First-principles data

Al7As4Sb3 (space group R3m) was studied in PBEsol, where its lowest zone-center optical phonon frequency (negative if imaginary) equals 32.35 1/cm. ordered Mo0.5W0.5Al5 (space group P312, #149) was studied in EAM (force field), where its V/N equals 17 Å³ per atom. Within r2SCAN, Ta4Pd2N (space group Fd-3m, #227) is found to have a DOS at the Fermi level (SOC included) of 0.54 per eV per atom. Within r2SCAN, CaAl2S4 (space group Cccm) is found to have a zz component of the Ca electric-field-gradient tensor in its principal axis system of 1.31 ×10²¹ V/m², an asymmetry parameter of the electric field gradient at Ca of 0.64, a Ca quadrupolar coupling constant C_Q (absolute value) of 1.29 MHz, a maximum calcium nuclear quadrupole resonance (NQR) frequency of 0.265 MHz, a zz component of the Al electric-field-gradient tensor in its principal axis system of -1.39 ×10²¹ V/m² and an asymmetry parameter of the electric field gradient at Al of 0.33. A Ge-for-Ag substitution in delafossite silver indium oxide (1/13 substitution) was studied in TASK, where its calculated maximum bandgap in the neighbourhood of the Fermi energy equals 1.322 eV and its calculated energy of the lowest unoccupied state relative to the highest occupied state equals 0.000 eV. Experimentally, undoped AgInO2 (α, delafossite, R-3m) has a band gap of 1.92 eV. Within r2SCAN, LuAl3O6 (space group P4/nmm, #129) is found to have a formation energy from the elements of -3.2 eV per atom. CuN3 (copper(I) azide) (space group I4_1/amd, #141) was studied in r²SCAN+rVV10, where its average Bader volume per Cu atom equals 12.1 Å³ and its average Bader volume per N atom equals 11.1 Å³. MnPtSbO6 (space group Pc, #7) was studied in r²SCAN+U and HSE06, where its elastic constant C46 equals -16.2 GPa. a-TiO2-SiO2-HfO2 (37 mol% SiO2 and 24 mol% HfO2, balance TiO2) was studied in r²SCAN+rVV10 (remark: a learned potential made the glass; this method failed its lab check; its conductivities tend to be low), where its k_AF (T = 300 K) equals 0.811 W m-1 K-1 and its thermal diffusivity a (T = 300 K) equals 0.360 mm²/s. Within r²SCAN+rVV10, Tl3ScSb2S6 (space group C2/m, #12) is found to have an electron effective mass m_e* at 19° from the (001) normal of 0.25 m_e, an electron effective mass along [010] of 0.27 m_e and an effective mass m_n* for electrons 19° away from the a axis of 0.30 m_e. Within r2SCAN, the Li-Zr pair (Li_i–Zr_Si) in low quartz (silica) is found to have a binding energy of the complex (positive means attraction) for Zr_Si[0] + Li_i[+1] -> (Zr_Si–Li_i)[+1] of 0.15 eV and a binding energy of the complex (positive means attraction) for Zr_Si[0] + Li_i[0] -> (Zr_Si–Li_i)[0] of 1.35 eV. Within r2SCAN, Li2GaAlSe4 (space group I-4, #82) is found to have an electron density-of-states effective mass of 0.34 m_e, an electron effective density of states (Nc) at 300 K of 4.9e+18 cm⁻³, an energy separation to the next conduction band of 0.35 eV, a m_h of 0.92 m_e, a density of states effective mass of holes of 0.94 m_e and an effective density of states in the valence band at 300 K of 2.3e+19 cm⁻³. Within r²SCAN+rVV10, Be(NO3)2·4H2O (space group I-42d) is found to have an energy separation between the two highest valence bands of 0.00 eV. Within WC, Zn3PbTe4 (space group P-43m) is found to have a lowest zone-center optical phonon frequency (negative if imaginary) of 30.31 1/cm. CeNiRhSi2 (space group P4/nmm, #129) was studied in r2SCAN, where its DOS(E_F) equals 0.52 per eV per atom. Within HSE06, La4Zn3Ga (space group R-3m) is found to have a lowest zone-center optical phonon frequency (negative if imaginary) of 64.57 1/cm. Within r2SCAN, Y3Pt8Ga6 (space group P-6m2, #187) is found to have a V/N of 18 Å³ per atom. C12H24Ca2CoN6O24 (space group P-1, #2) was studied in HSE06, where its calculated energy band gap equals 3.6 eV. Ta2NbW (space group P4/mmm, #123) was studied in r2SCAN, where its modulus of rigidity equals 60.0 GPa, its Young's modulus of elasticity equals 165 GPa, its negative ratio of transverse to axial strain equals 0.38, its D_calc equals 15.3 g/cm^3, its bulk modulus under hydrostatic loading equals 222 GPa and its universal anisotropy index (5G_V/G_R + K_V/K_R − 6) equals 0.14. Within PET-MAD-S 1.6 (machine-learned potential), α-lead dioxide (space group Pbcn, #60) (sheared by +2.4% between the [001] and [100] axes) is found to have a lowest zone-center optical phonon frequency (negative if imaginary) of 83.59 1/cm. Within HSE06, Pd3Ni3CuAu2In3 (space group P-1, #2) (remark: doubtful: the average over energy may be far from the value at the Fermi level itself, and can even change the other way) is found to have a density of states within about 0.4 eV of the Fermi energy of 0.220 states/eV per atom. Within r²SCAN and HSE06, Li2MnSnS4 (space group Pc) is found to have a maximum TSM electromechanical coupling k² of 3.6 %, a maximum e_31,f of 0.29 C/m2 and a highest figure of merit for piezoelectric energy harvesting of 1.3 GPa. YMg5 (space group P-62m) was studied in r2SCAN, where its calculated energy band gap equals 0.0 eV. IrPCl2 (space group P3m1, #156) was studied in r²SCAN+rVV10, where its formation energy from the elements equals -0.9 eV per atom. Cd2SiO4 (cadmium orthosilicate) (space group I4/mmm, #139) (keeping the Sr2SiO4 lattice) was studied in HISS, where its calculated energy band gap equals 2.6 eV. Within PET-OMAD-S (machine-learned potential), Ca2CdTe3 (space group Immm, #71) (keeping the Ca2MgTe3 lattice) is found to have a B_0 of 46 GPa. ordered In0.75Ga0.25Se (space group P3m1, #156) (-2.4% [11-20] uniaxial strain) was studied in GLLB-SC, where its reciprocal of the direction-averaged inverse hole effective mass equals 0.264 m_e. KOsF6 (potassium hexafluoroosmate(V)) (space group R-3, #148) was studied in r2SCAN, where its Pugh's ratio B/G equals 1.74, its longitudinal wave speed c_L equals 2.72 km s⁻¹, its S-wave velocity V_S equals 1.55 km s⁻¹, its v_m equals 1.73 km s⁻¹, its characteristic Debye temperature Θ equals 210 K and its minimum lattice contribution to the thermal conductivity equals 0.54 W m-1 K-1. Sr2Pd5Zn5 (space group Pmmm, #47) was studied in r2SCAN, where its elastic constant C11 equals 182 GPa, its elastic constant C12 equals 75.2 GPa, its elastic constant C13 equals 78.4 GPa, its elastic constant C22 equals 132 GPa, its elastic constant C23 equals 58.2 GPa and its elastic constant C33 equals 126 GPa. Within r²SCAN+rVV10, Ag2InGaSe4 (space group I-4, #82) is found to have a specific heat at constant volume at 298 K of 0.267 J/(g K). Cs2BaCaZnSe4 (space group Cm) was studied in AM05 (remark: doubtful), where its reciprocal of the direction-averaged inverse hole effective mass equals 1.221 m_e. ZnTa2O6 (zinc tantalate) (space group Imm2, #44) was studied in r2SCAN, where its lowest zone-center optical phonon frequency (negative if imaginary) equals 82.33 1/cm, its mean clamped-ion dielectric constant equals 5.100 and its orientationally averaged refractive index in the long-wavelength limit equals 2.258.